First-principles data

Q: What does r²SCAN give for RuAuZn2 (P4/mmm, no. 123)?
A: The unit-cell volume is 57.08 Å³ and the number of atoms in the cell is 4.

Task: estimate the vdW-DF3-opt1 result for NaBC (P6_3/mmc, no. 194).
Answer: unit-cell volume (6 atoms) 56.61 Å³

Q: What does GGA-PBEsol give for RuW3CN3 (P-6m2, no. 187)?
A: The unit-cell volume (Z = 1) is 80.17 Å³.

Task: estimate the OFR2 result for MgY2Rh (P4/mmm, no. 123).
Answer: unit-cell volume (4 atoms) 93.52 Å³

Q: What does r2SCAN-L give for Cd5ZnSe4Te2 (P3m1, no. 156)?
A: The unit-cell volume (12 atoms) is 362.6 Å³.

Q: What does GGA-PBEsol give for Li2MgCdAs2 (P-4m2)?
A: The unit-cell volume is 118.8 Å³ and the number of formula units Z is 1.

Q: What does GGA-PBE give for IrTe (P6_3/mmc, no. 194)?
A: The unit-cell volume (4 atoms) is 82.84 Å³.

Task: estimate the SevenNet-0 (machine-learned potential) result for Mn3Pb (Pm-3m, no. 221) (remark: not the ground state).
Answer: unit-cell volume 66.62 Å³, number of formula units Z 1 and volume per atom 16.66 Å³

Task: estimate the GGA-PBEsol result for CoNiCuAl3 (P4mm, no. 99).
Answer: unit-cell volume (Z = 1) 71.64 Å³ and volume per atom 11.94 Å³

Task: estimate the MACE-MPA-0 (machine-learned potential) result for defect chalcopyrite CdGa2S4.
Answer: unit-cell volume (14 atoms) 330.6 Å³ and volume per atom 23.61 Å³

Q: What does PET-OMat-S (machine-learned potential) give for Nb6AlIn (Pm-3)?
A: The unit-cell volume is 146.7 Å³ and the number of formula units Z is 1.

Task: estimate the PET-OMat-S (machine-learned potential) result for K4PtPdC4 (P-3m1, no. 164).
Answer: unit-cell volume 246.3 Å³, number of formula units Z 1 and volume per atom 24.63 Å³

Q: What does SevenNet-l3i5 (machine-learned potential) give for InGaTe2 (P2/m, no. 10)?
A: The unit-cell volume is 347.4 Å³ and the number of formula units Z is 3.

Task: estimate the PET-OMAD-S (machine-learned potential) result for NbMo3As6 (Cm, no. 8).
Answer: unit-cell volume (Z = 2) 345.4 Å³ and volume per atom 17.27 Å³

Task: estimate the r2SCAN+rVV10 result for MnIn2SbSe6 (C2/c, no. 15).
Answer: unit-cell volume (Z = 4) 1066 Å³

Q: What does BEEF-vdW give for GaSiO3 (P-31m, no. 162)?
A: The unit-cell volume (10 atoms) is 118.6 Å³.